Formula; Space group; Functional; Result
PbBiO₂At; I4mm, #107; DFT (r2SCAN); hole eff. mass (ab plane) 0.41 mₑ
CoRhIO6; P-31c; DFT (r2SCAN); "hole eff. mass (ab plane) 5.5 mₑ; hole effective mass along the c axis 4.5 mₑ"